Y3ScO6 (Cmc2_1, no. 36), zirconium at the yttrium position (ZrY), crystallographic site 8b, atomic coordinates (0.2, 0.39, 0.05) by HSE06 → (+/0) thermodynamic transition level above the valence band edge 4.79 eV, (+/0) thermodynamic transition level below the conduction band edge 0.60 eV, (0/-) thermodynamic transition level above the valence band edge 5.26 eV
PtSeS/MoSe2 heterobilayer by r²SCAN+rVV10 with HSE06 band edges → conduction band lineup (PtSeS measured from MoSe2) -0.667 eV
Nb3VAs4Te4 (C2, no. 5), P = 4 GPa by PBEsol+DMFT → maximum dynamically screened moment of a d shell in the paramagnetic state 1.627 μ_B, largest instantaneous d-shell magnetic moment 2.356 μ_B
BiAl2Te4 (P4/nnc, no. 126) by r2SCAN → density 5.28 g/cc, decomposition energy (negative if stable) -24 meV/atom, cohesive energy Ec 3.14 eV per atom
TaV2Ru (F-43m, no. 216) by r2SCAN → CIE L* 83, a* 4, b* (CIELAB color) 3, chroma in the CIE L*a*b* colour space 5
UH4C8O6 (P-1, no. 2) by r²SCAN+rVV10 and r²SCAN → valence-band Fröhlich constant 2.61, binding energy E_pol of a hole polaron 167 meV, effective mass of the hole polaron 5.6 m₀, ⟨ħω_LO⟩ 61 meV
Sc4PdTe (Pnma, no. 62) by r2SCAN → theoretical band gap with SOC 0.00 eV
Zn2Ga2O5 (P2_1, no. 4) by r2SCAN → volume per atom 10.7 Å3/atom
SrCa2CuZn2Si3 (011) (Cmcm, no. 63) by LDA → surface energy 1.07 J/m²
Pt3In2Ge (Cmcm) by r2SCAN → width of the energy range where the principal components of Re ε differ in sign 0.21 eV, average interband ε₂ between 800 and 2500 nm 31
MgCoPt2 (P4/mmm) by r2SCAN → saturation magnetisation μ_0M_s 0.50 T
monoclinic SiP2O7 (P2_1/c, no. 14) by r2SCAN → elastic constant C11 178 GPa, elastic constant C12 57.1 GPa, elastic constant C13 7.4 GPa, elastic constant C22 224 GPa, elastic constant C23 29.0 GPa, elastic constant C33 193 GPa
Ca3Ni2Ge4 (C2/m) by r2SCAN → electric field gradient Vzz at Ni 2.26 ×10²¹ V/m², quadrupole asymmetry parameter for nickel 0.17, magnitude of CQ(Ni) 8.84 MHz, highest zero-field quadrupole resonance frequency of the Ni nuclei 4.44 MHz
a-Te0.6Ge0.4 by r²SCAN+rVV10 (remark: a learned potential made the glass) → harmonic cV at 500 K 0.234 kJ/(kg K), harmonic cV at 600 K 0.234 kJ/(kg K)
Ta2P3 (P-6m2, no. 187) by r²SCAN+SOC → E_form -0.72 eV per atom
beta-Ga2O3 (C2/m, no. 12), oxygen-fluorine pair (O_i–F_O) by r2SCAN (remark: the host may rearrange around F_O–O_i(+1)) → pair binding energy (F_O⁺ + O_i⁰ ⇌ (F_O-O_i)⁺, isolated defects minus complex) 0.20 eV